Calculated properties

orthorhombic CH2ClI (Pna2_1)
functional: rVV10
volume of the conventional unit cell: 768.0 Å³
number of atoms in the cell: 40

monoclinic Al7Ga2P3As6 (Cm)
functional: DFT-PBE
unit cell volume (36 atoms): 818.8 Å³

tetragonal In2AlNSb2 (I-4m2)
functional: DFT-PBEsol
unit-cell volume (Z = 2): 303.0 Å³

Nb3Ru (Pm-3n)
functional: DFT-r2SCAN
volume of the conventional unit cell: 135.9 Å³
number of formula units Z: 2

orthorhombic CsO (cesium peroxide) (Immm)
functional: PET-MAD-S 1.6 (machine-learned potential)
unit cell volume (8 atoms): 210.0 Å³
volume per atom: 26.24 Å³

monoclinic Sn2PtS6 (C2/m)
functional: rev-vdW-DF2
conventional cell volume: 387.4 Å³
number of formula units Z: 2

hexagonal KCdP (P6_3/mmc)
functional: DFT-r2SCAN
volume of the conventional unit cell: 166.6 Å³
number of atoms in the cell: 6

trigonal Hf3Mo3C2N4 (P-3m1)
functional: r2SCAN+D3(BJ)-ATM
volume of the unit cell: 136.0 Å³
number of formula units Z: 1
volume per atom: 11.34 Å³

YAl3In2N6 (P3m1)
functional: DFT-r2SCAN
cell volume V: 129.0 Å³
number of atoms in the cell: 12
volume per atom: 10.75 Å³

orthorhombic HfCrB4 (Cmmm)
functional: DFT-r2SCAN
conventional cell volume (24 atoms): 213.1 Å³

rock-salt magnesium selenide (Fm-3m)
functional: DFT (LDA)
unit cell volume: 156.8 Å³
number of formula units Z: 4
volume per atom: 19.60 Å³

Ge3CoP3 (P21)
functional: DFT-PBE
volume of the conventional unit cell: 475.2 Å³
number of atoms in the cell: 28
volume per atom: 16.97 Å³

monoclinic SrCaMn8As4 (P2/m)
functional: DFT-PBEsol
remark: doubtful
unit-cell volume: 214.6 Å³
number of atoms in the cell: 14

trigonal NdNiCl (P-3m1)
functional: r2SCAN+rVV10
unit cell volume: 141.2 Å³
number of formula units Z: 2
volume per atom: 23.54 Å³

hexagonal Mg2Zn (P-6m2)
functional: MACE-MPA-0 (machine-learned potential)
volume of the conventional unit cell (Z = 2): 121.1 Å³

tetragonal Sr2PdAu7 (P-4m2)
functional: DFT-r2SCAN
conventional cell volume: 220.2 Å³
number of formula units Z: 1

2H-WSe2 (P63/mmc)
functional: revTPSS
cell volume: 125.9 Å³
number of formula units Z: 2

NbRuCu4 (F-43m)
functional: r2SCAN+rVV10
cell volume V (Z = 4): 299.7 Å³

marokite (CaMn2O4)
functional: revPBE+D3
cell volume V: 306.6 Å³
number of formula units Z: 4

tetragonal Ba3CaB24 (P4/mmm)
functional: DFT-r2SCAN
unit-cell volume: 304.1 Å³
number of formula units Z: 1

Cs2In2(Te4O10)(TeO3)2 (P-1)
functional: DFT-HSE06
unit cell volume (26 atoms): 491.7 Å³

Ga4SbP3 (P-43m)
functional: DFT-HSE06
cell volume V: 178.9 Å³
number of formula units Z: 1

tetragonal Li2TlNbO4 (I-42m)
functional: DFT-PBEsol
cell volume (16 atoms): 222.3 Å³
volume per atom: 13.89 Å³

tetragonal Tl2In2Ga2Te9 (P-4)
functional: DFT-r2SCAN
cell volume (Z = 1): 509.9 Å³
volume per atom: 33.99 Å³

trigonal NiZrSnO6 (P321)
functional: r2SCAN+U+rVV10
conventional cell volume: 295.9 Å³
number of atoms in the cell: 27

rhombohedral Mo3Si4C7 (R3m)
functional: DFT-PBEsol
unit cell volume (hexagonal axes): 472.0 Å³
number of formula units Z: 3

rhombohedral PbSeO3 (lead selenite) (R3m)
functional: DFT-PBE
conventional cell volume (hexagonal axes, 15 atoms): 274.9 Å³

NSe2 (Im-3)
functional: r2SCAN+D3(BJ)
cell volume V (Z = 12): 835.6 Å³
volume per atom: 23.21 Å³

cubic PbZn3Se4 (P-43m)
functional: MACE-MPA-0 (machine-learned potential)
unit cell volume: 220.9 Å³
number of atoms in the cell: 8

trigonal Cs3NaZn2H8 (P-3m1)
functional: DFT-r2SCAN
volume of the unit cell (14 atoms): 267.7 Å³

W2S3Se (P3m1)
functional: rev-vdW-DF2
cell volume V: 113.1 Å³
number of atoms in the cell: 6

Ag2AuCu (P4/mmm)
functional: MACE-MPA-0 (machine-learned potential)
unit cell volume: 66.11 Å³
number of formula units Z: 1
volume per atom: 16.53 Å³